DFT results

Formula & Symmetry & Functional & Result & lab value \\
\hline
Zr4BiSbP2 & P-6m2 & r²SCAN & energy above hull 0.0 meV/atom; cohesive energy 5.50 eV/atom; states at Fermi level 0.25 per eV per atom; unenhanced Sommerfeld coefficient 4.72 mJ/(mol K²); density 7.26 g/cm³; formation energy with spin-orbit coupling -1.200 eV/atom & - \\
YCo & R-3m & r2SCAN+rVV10 & energy above hull 0.0 meV/atom; cohesive energy 4.76 eV/atom; states at Fermi level 0.58 per eV per atom; unenhanced Sommerfeld coefficient 2.72 mJ/(mol K²); density 5.44 g/cm³ & - \\
LuTi2Ga4 & I4/mmm & r²SCAN & energy above hull 0.0 meV/atom; cohesive energy 4.16 eV/atom; states at Fermi level 0.49 per eV per atom; unenhanced Sommerfeld coefficient 8.05 mJ/(mol K²); density 7.56 g/cm³ & - \\
Ba2IrPtIn4 & Amm2 & r²SCAN & energy above hull 0.0 meV/atom; cohesive energy 3.95 eV/atom; states at Fermi level 0.41 per eV per atom; unenhanced Sommerfeld coefficient 7.68 mJ/(mol K²); density 8.74 g/cm³; formation energy with spin-orbit coupling -0.632 eV/atom & - \\
Sr3Ca2Ga2 & C2/m & r²SCAN & energy above hull 43 meV/atom; cohesive energy 2.46 eV/atom; states at Fermi level 0.62 per eV per atom; unenhanced Sommerfeld coefficient 10.15 mJ/(mol K²); density 3.07 g/cm³ & - \\
HfRhPdPt & Pmmm & r²SCAN & energy above hull 19 meV/atom; cohesive energy 6.35 eV/atom; states at Fermi level 0.82 per eV per atom; unenhanced Sommerfeld coefficient 7.76 mJ/(mol K²); density 15.53 g/cm³; formation energy with spin-orbit coupling -0.946 eV/atom & - \\
PdAu3Zn4 & Pmma & r²SCAN & energy above hull 7 meV/atom; cohesive energy 2.85 eV/atom; states at Fermi level 0.26 per eV per atom; unenhanced Sommerfeld coefficient 4.88 mJ/(mol K²); density 13.11 g/cm³; formation energy with spin-orbit coupling -0.321 eV/atom & - \\
Y3Sc2S7 & Cm & r²SCAN & energy above hull 6 meV/atom; cohesive energy 5.76 eV/atom; states at Fermi level 0.13 per eV per atom; unenhanced Sommerfeld coefficient 3.6 mJ/(mol K²); density 3.78 g/cm³ & - \\
SrAg2Ga & Pnma & r²SCAN & energy above hull 49 meV/atom; cohesive energy 2.90 eV/atom; states at Fermi level 0.32 per eV per atom; unenhanced Sommerfeld coefficient 3.04 mJ/(mol K²); density 6.85 g/cm³ & - \\
V3MnRu2 & P4/mmm & r²SCAN & energy above hull 48 meV/atom; cohesive energy 5.25 eV/atom; states at Fermi level 0.85 per eV per atom; unenhanced Sommerfeld coefficient 12.06 mJ/(mol K²); density 8.54 g/cm³ & - \\
Co2O(PO4) & I41/amd & r²SCAN & energy above hull 27 meV/atom; cohesive energy 5.13 eV/atom; states at Fermi level 0.15 per eV per atom; unenhanced Sommerfeld coefficient 2.88 mJ/(mol K²); density 4.43 g/cm³ & - \\
Hf6Ru7Ga16 & Fm-3m & r²SCAN & energy above hull 94 meV/atom; cohesive energy 4.86 eV/atom; states at Fermi level 0.44 per eV per atom; unenhanced Sommerfeld coefficient 30.2 mJ/(mol K²); density 10.43 g/cm³; formation energy with spin-orbit coupling -0.456 eV/atom & - \\
Sc2MgAl & P4/mmm & r²SCAN & energy above hull 20 meV/atom; cohesive energy 3.62 eV/atom; states at Fermi level 0.68 per eV per atom; unenhanced Sommerfeld coefficient 6.36 mJ/(mol K²); density 2.81 g/cm³ & - \\
Mg2Pt9Bi & P4/mmm & r²SCAN & energy above hull 28 meV/atom; cohesive energy 5.18 eV/atom; states at Fermi level 0.62 per eV per atom; unenhanced Sommerfeld coefficient 17.6 mJ/(mol K²); density 17.47 g/cm³; formation energy with spin-orbit coupling -0.389 eV/atom & - \\
YHf4S8 & R-3m & r²SCAN & energy above hull 0.0 meV/atom; cohesive energy 6.00 eV/atom; states at Fermi level 0.28 per eV per atom; unenhanced Sommerfeld coefficient 8.7 mJ/(mol K²); density 6.12 g/cm³; formation energy with spin-orbit coupling -1.903 eV/atom & - \\
Ba6SrCa5 & C2/m & r²SCAN & energy above hull 48 meV/atom; cohesive energy 2.00 eV/atom; states at Fermi level 0.89 per eV per atom; unenhanced Sommerfeld coefficient 25.1 mJ/(mol K²); density 2.77 g/cm³ & - \\
Mg2Rh5BeB2 & P4/mbm & r²SCAN & energy above hull 0.0 meV/atom; cohesive energy 5.32 eV/atom; states at Fermi level 0.28 per eV per atom; unenhanced Sommerfeld coefficient 6.7 mJ/(mol K²); density 8.23 g/cm³ & - \\
Ti2FeCoSb2 & P-4m2 & r²SCAN & energy above hull 28 meV/atom; cohesive energy 4.47 eV/atom; states at Fermi level 0.33 per eV per atom; unenhanced Sommerfeld coefficient 4.74 mJ/(mol K²); density 7.28 g/cm³; formation energy with spin-orbit coupling -0.488 eV/atom & - \\
Sc2Ni3IrGe4 & P-4m2 & r²SCAN & energy above hull 55 meV/atom; cohesive energy 5.09 eV/atom; states at Fermi level 0.42 per eV per atom; unenhanced Sommerfeld coefficient 9.8 mJ/(mol K²); density 8.20 g/cm³; formation energy with spin-orbit coupling -0.626 eV/atom & - \\
Ni2AsP & P21/c & r²SCAN & energy above hull 51 meV/atom; cohesive energy 4.26 eV/atom; states at Fermi level 0.36 per eV per atom; unenhanced Sommerfeld coefficient 3.44 mJ/(mol K²); density 6.93 g/cm³ & - \\
NbZnAl & Amm2 & r²SCAN & energy above hull 8 meV/atom; cohesive energy 4.23 eV/atom; states at Fermi level 0.22 per eV per atom; unenhanced Sommerfeld coefficient 1.56 mJ/(mol K²); density 6.76 g/cm³ & - \\
LaNiRuB2 & I-4m2 & r²SCAN & energy above hull 11 meV/atom; cohesive energy 5.99 eV/atom; states at Fermi level 0.39 per eV per atom; unenhanced Sommerfeld coefficient 4.55 mJ/(mol K²); density 7.36 g/cm³ & - \\
AuIn3Ga3Ge2 & P-62m & r²SCAN & energy above hull 141 meV/atom; cohesive energy 2.95 eV/atom; states at Fermi level 0.34 per eV per atom; unenhanced Sommerfeld coefficient 7.20 mJ/(mol K²); density 7.94 g/cm³; formation energy with spin-orbit coupling 0.032 eV/atom & - \\
Rh3PdZn4 & I4/mmm & r²SCAN & energy above hull 0.0 meV/atom; cohesive energy 3.79 eV/atom; states at Fermi level 0.36 per eV per atom; unenhanced Sommerfeld coefficient 6.88 mJ/(mol K²); density 10.47 g/cm³ & - \\
Zr3Rh & P4/mmm & r²SCAN & energy above hull 21 meV/atom; cohesive energy 6.05 eV/atom; states at Fermi level 0.96 per eV per atom; unenhanced Sommerfeld coefficient 9.04 mJ/(mol K²); density 7.72 g/cm³ & Zr3Rh (amorphous): density = 7.5 g/cm³ (melt-spun metallic glass, nominal composition); Zr3Rh (amorphous): Sommerfeld coefficient = 6.1 ×10⁻⁴ k_B/K per atom (low-temperature heat capacity) \\
Y3MgN & Pmmm & r²SCAN & energy above hull 72 meV/atom; cohesive energy 4.53 eV/atom; states at Fermi level 0.61 per eV per atom; unenhanced Sommerfeld coefficient 7.15 mJ/(mol K²); density 4.27 g/cm³ & - \\
TiMnCo2 & P4/mmm & r²SCAN & energy above hull 0.0 meV/atom; cohesive energy 4.72 eV/atom; states at Fermi level 0.22 per eV per atom; unenhanced Sommerfeld coefficient 2.08 mJ/(mol K²); density 7.34 g/cm³ & - \\
CaAu6Bi2 & P3m1 & r²SCAN & energy above hull 28 meV/atom; cohesive energy 3.29 eV/atom; states at Fermi level 0.29 per eV per atom; unenhanced Sommerfeld coefficient 6.21 mJ/(mol K²); density 14.14 g/cm³; formation energy with spin-orbit coupling -0.258 eV/atom & - \\
La2Ni15Au2 & R-3m & r²SCAN & energy above hull 103 meV/atom; cohesive energy 4.56 eV/atom; states at Fermi level 1.16 per eV per atom; unenhanced Sommerfeld coefficient 51.7 mJ/(mol K²); density 10.08 g/cm³; formation energy with spin-orbit coupling -0.119 eV/atom & - \\
Sr3Ni2Zn4 & C2/m & r²SCAN & energy above hull 79 meV/atom; cohesive energy 2.43 eV/atom; states at Fermi level 0.54 per eV per atom; unenhanced Sommerfeld coefficient 11.43 mJ/(mol K²); density 5.17 g/cm³ & - \\
SrCrNiAs2 & I-4m2 & r²SCAN & energy above hull 0.0 meV/atom; cohesive energy 3.87 eV/atom; states at Fermi level 0.24 per eV per atom; unenhanced Sommerfeld coefficient 2.90 mJ/(mol K²); density 5.89 g/cm³ & - \\
Na2AuSn3 & P63/mmc & r²SCAN & energy above hull 0.0 meV/atom; cohesive energy 2.88 eV/atom; states at Fermi level 0.14 per eV per atom; unenhanced Sommerfeld coefficient 2.04 mJ/(mol K²); density 6.49 g/cm³; formation energy with spin-orbit coupling -0.319 eV/atom & - \\